DFT results

We ran Boltzmann transport at a constant relaxation time (r2SCAN's bands fitted to HSE06's, with spin-orbit coupling) on Au2InGaO4 in P-3m1 (temperature: 600, bands: hse06, doping: 21) and found that its maximum p-type power factor at 600 K (τ = 10 fs) is 90.5 μW/(cm K²), its peak thermoelectric power factor (PF) for holes along the most favourable axis at 600 K with a constant relaxation time of 10 fs is 128.7 μW/(cm K²) and its ratio of the maximum p-type power factor along the best axis to the worst-axis power factor at the same carrier concentration and 600 K is 9.1.